{"compound": "SrLaAlTiO6", "space_group": "R3, no. 146", "system": "O vacancy (V_O)", "method": "r2SCAN, against HSE06's band edges", "oxygen vacancy donor level below the conduction band minimum [eV]": 0.67, "depth ΔE of the deepest defect level from the closer of Ec and Ev [eV]": 1.09}